Q: What does HSE give for Cs$_2$CePa$_2$Se$_6$ (C2/m)?
A: The theoretical single-spin-channel band gap is 3.33 eV.

Q: What does HSE give for AmTc$_2$O$_8$ (P$\bar{3}$m1)?
A: The theoretical single-spin-channel band gap is 4.44 eV.